Simulation summary

compound & symmetry & theory & result \\
\hline
terbium(III) hydride & Pm$\bar{3}$n & r2SCAN meta-GGA & unit cell volume (Z = 8) 286.1 Å³; volume per atom 8.940 Å³ \\
SrIrSi & P4/nmm & MS-B86bl & unit cell volume (Z = 2) 149.9 Å³ \\
barium lanthanum ruthenium oxide Ba2LaRuO6 & R-3 & optB88-vdW & unit cell volume (hexagonal axes) 478.9 Å³; number of atoms in the cell 30; volume per atom 15.96 Å³ \\
cinnabar-type HgSe & P3221 & HSE06+D3(BJ) & unit cell volume 149.4 Å³; number of formula units Z 3 \\
Zn$_3$AsCl$_3$ & Pm & GAM & unit cell volume (7 atoms) 194.4 Å³ \\
Mg$_2$MnGaO$_5$ & Ima2 & PBE+U & unit cell volume (36 atoms) 387.4 Å³ \\
silver(I) nitrate & R3m & r²SCAN+rVV10 & unit cell volume (hexagonal axes, Z = 3) 176.5 Å³ \\
CaCuAuSn2 & P2/c & r2SCAN meta-GGA & unit cell volume 456.9 Å³; number of formula units Z 4 \\